BaPd2P4 (I4/mmm), electrons | HSE06+SOC | S (900 K, doping 1e+18 cm⁻³) 37 uV/K | S (900 K, doping 1e+19 cm⁻³) 37 uV/K | S (900 K, doping 1e+20 cm⁻³) 35 uV/K | S (900 K, doping 1e+21 cm⁻³) -10 uV/K
anti-K2NiF4-type Sr4P2O, electrons | HSE06+SOC | S (900 K, doping 1e+18 cm⁻³) -507 uV/K | S (900 K, doping 1e+19 cm⁻³) -311 uV/K | S (900 K, doping 1e+20 cm⁻³) -137 uV/K
Ag2BeSnSe4 (I-4), electrons | HSE06+SOC | S (900 K, doping 1e+18 cm⁻³) -412 uV/K | S (900 K, doping 1e+19 cm⁻³) -226 uV/K | S (900 K, doping 1e+20 cm⁻³) -109 uV/K
HgGa4As4Se (R3m), electrons | HSE06+SOC | S (900 K, doping 1e+18 cm⁻³) -294 uV/K | S (900 K, doping 1e+19 cm⁻³) -133 uV/K
Ag2HgGeTe2Se2 (Fmm2), holes | r2SCAN+SOC (remark: The undoped crystal's own electrons and holes change the coefficient by 10 μV/K or more up to 10¹⁹ per cm³ at 300 K, up to 10²⁰ at 600 K and up to 10²⁰ at 900 K, and the second set's often at heavier doping and lower temperature too. Those values, of which some even have their sign reversed, hang on the overlap, and on giving electrons and holes the same relaxation time. r2SCAN can close a real gap. HSE06 gives these bands a gap of 0.20 eV) | S (900 K, doping 1e+18 cm⁻³) -47 uV/K | S (900 K, doping 1e+19 cm⁻³) -31 uV/K | S (900 K, doping 1e+20 cm⁻³) 117 uV/K | S (900 K, doping 1e+21 cm⁻³) 124 uV/K
Ba3Sc(CO3)F7 (Cmcm), electrons | HSE06+SOC (remark: The electrons are so heavy that they may hop rather than move in bands, which the calculation assumes) | S (900 K, doping 1e+18 cm⁻³) -809 uV/K | S (900 K, doping 1e+19 cm⁻³) -611 uV/K | S (900 K, doping 1e+20 cm⁻³) -412 uV/K | S (900 K, doping 1e+21 cm⁻³) -211 uV/K
SiAsS3 (C2/m), holes | HSE06+SOC | S (900 K, doping 1e+18 cm⁻³) 734 uV/K | S (900 K, doping 1e+19 cm⁻³) 536 uV/K | S (900 K, doping 1e+20 cm⁻³) 338 uV/K | S (900 K, doping 1e+21 cm⁻³) 147 uV/K
zinc-blende BeTe, holes | r2SCAN+SOC | S (900 K, doping 1e+18 cm⁻³) 595 uV/K | S (900 K, doping 1e+19 cm⁻³) 398 uV/K | S (900 K, doping 1e+20 cm⁻³) 212 uV/K | S (900 K, doping 1e+21 cm⁻³) 82 uV/K
NbS3-I (P-1), holes | r2SCAN+SOC (remark: The undoped crystal's own electrons and holes change the coefficient by 10 μV/K or more up to 10¹⁹ per cm³ at 600 K and up to 10²⁰ at 900 K, and the second set's often at heavier doping and lower temperature too. Those values, of which some even have their sign reversed, hang on the gap, and on giving electrons and holes the same relaxation time. r2SCAN usually makes a gap too narrow. HSE06 gives these bands a gap of 1.09 eV) | S (900 K, doping 1e+18 cm⁻³) -240 uV/K | S (900 K, doping 1e+19 cm⁻³) -204 uV/K | S (900 K, doping 1e+20 cm⁻³) 182 uV/K | S (900 K, doping 1e+21 cm⁻³) 178 uV/K
half-Heusler HfPdSn, electrons | HSE06+SOC | S (900 K, doping 1e+18 cm⁻³) -90 uV/K | S (900 K, doping 1e+19 cm⁻³) -290 uV/K | S (900 K, doping 1e+20 cm⁻³) -269 uV/K | S (900 K, doping 1e+21 cm⁻³) -106 uV/K
TaNiAs (Pnma), electrons | r2SCAN+SOC (remark: The undoped crystal's own electrons and holes change the coefficient by 10 μV/K or more up to 10²⁰ per cm³ at 300 K, up to 10²¹ at 600 K and up to 10²¹ at 900 K, and the second set's often at heavier doping and lower temperature too. Those values, of which some even have their sign reversed, hang on the overlap, and on giving electrons and holes the same relaxation time. r2SCAN can close a real gap. HSE06 gives these bands no gap) | S (900 K, doping 1e+18 cm⁻³) 11 uV/K | S (900 K, doping 1e+19 cm⁻³) 10 uV/K | S (900 K, doping 1e+20 cm⁻³) 3 uV/K | S (900 K, doping 1e+21 cm⁻³) -50 uV/K
Pt3Ga7 (Im-3m), electrons | HSE06+SOC | S (900 K, doping 1e+18 cm⁻³) -2 uV/K | S (900 K, doping 1e+19 cm⁻³) -2 uV/K | S (900 K, doping 1e+20 cm⁻³) -1 uV/K | S (900 K, doping 1e+21 cm⁻³) 3 uV/K
ZrP2 (Pnma), holes | r2SCAN+SOC (remark: The undoped crystal's own electrons and holes change the coefficient by 10 μV/K or more up to 10²¹ per cm³ at 300 K, up to 10²¹ at 600 K and up to 10²¹ at 900 K, and the second set's often at heavier doping and lower temperature too. Those values, of which some even have their sign reversed, hang on the overlap, and on giving electrons and holes the same relaxation time. r2SCAN can close a real gap. HSE06 gives these bands no gap) | S (900 K, doping 1e+18 cm⁻³) -14 uV/K | S (900 K, doping 1e+19 cm⁻³) -14 uV/K | S (900 K, doping 1e+20 cm⁻³) -13 uV/K | S (900 K, doping 1e+21 cm⁻³) 2 uV/K
NaOH·H2O (Pbca), holes | HSE06+SOC (remark: The holes are so heavy that they may hop rather than move in bands, which the calculation assumes) | S (900 K, doping 1e+18 cm⁻³) 929 uV/K | S (900 K, doping 1e+19 cm⁻³) 730 uV/K | S (900 K, doping 1e+20 cm⁻³) 532 uV/K | S (900 K, doping 1e+21 cm⁻³) 333 uV/K
Ba6Sc2W3O18 (R-3m), holes | HSE06+SOC | S (900 K, doping 1e+18 cm⁻³) 862 uV/K | S (900 K, doping 1e+19 cm⁻³) 664 uV/K | S (900 K, doping 1e+20 cm⁻³) 466 uV/K | S (900 K, doping 1e+21 cm⁻³) 266 uV/K
SrVAsO6 (P-31c), electrons | HSE06+SOC | S (900 K, doping 1e+18 cm⁻³) -706 uV/K | S (900 K, doping 1e+19 cm⁻³) -507 uV/K | S (900 K, doping 1e+20 cm⁻³) -309 uV/K | S (900 K, doping 1e+21 cm⁻³) -116 uV/K